KSc18Te21 (space group P-62m) was studied in r2SCAN+rVV10, where its total magnetic moment per atom equals 0.00 μ_B/atom. Within r2SCAN+U, BaSr11Fe8O24 (space group P4mm) is found to have a total magnetic moment per atom of 0.00 μ_B/atom. tolbachite (CuCl2) was studied in rev-vdW-DF2 (remark: in its own antiferromagnetic order), where its total magnetic moment per atom equals 0.00 μ_B/atom. Bi2O3 (space group P213) was studied in r2SCAN meta-GGA, where its total magnetic moment per atom equals 0.00 μ_B/atom. Within revTPSS, Fe6GaSn (space group P-6m2) is found to have a total magnetic moment per atom of 1.72 μ_B/atom. Within TASK, L12 TiCo3 (+0.75% uniaxial strain parallel to [111]) (remark: doubtful) is found to have a total magnetic moment per atom of 0.70 μ_B/atom. Au2RuF8 (space group P-1) was studied in r2SCAN+rVV10, where its total magnetic moment per atom equals 0.00 μ_B/atom. Zr3O (space group Pnna) was studied in r2SCAN meta-GGA, where its total magnetic moment per atom equals 0.00 μ_B/atom.